rhombohedral RuCu₂Te₃ in R3̄m was studied in r2SCAN+rVV10, where its volume of the conventional unit cell (hexagonal axes) equals 360.7 Å³ and its number of atoms in the cell equals 18. IrPdGeSi in Pmn21 was studied in GGA-PBE, where its unit cell volume (Z = 2) equals 124.1 Å³ and its volume per atom equals 15.51 Å³.